Computed values

DFT-r2SCAN predicts that tetragonal Co$_{4}$Ni$_{15}$Ge in P4/mmm has a total magnetic moment per formula unit of 17.89 μB.
DFT-r2SCAN predicts that La3MnCo8 in R3m has a total spin moment of 0.00 μB per formula unit.
DFT-r2SCAN predicts that monoclinic RbSeO$_{2}$F in Cm has a total magnetic moment of 0.00 μB per formula unit.
DFT-r2SCAN predicts that CoNi2 in Fmmm (remark: another spin order may be lower) has a magnetic moment of 3.28 μB/formula unit.
DFT-HSE06 predicts that monoclinic SrYScTe$_{4}$ in P2/m has a total spin moment of 0.00 μB/formula unit.
r²SCAN+D4 predicts that TiMoTe4 in C2/m has a net magnetic moment of 0.00 μB per formula unit.
DFT-r2SCAN predicts that cubic LiMg$_{2}$Ag in Fm$\bar{3}$m has a magnetic moment per formula unit of 0.00 μB.
DFT-r2SCAN predicts that YV3O9 in C2221 has a magnetic moment of 0.00 μB per formula unit.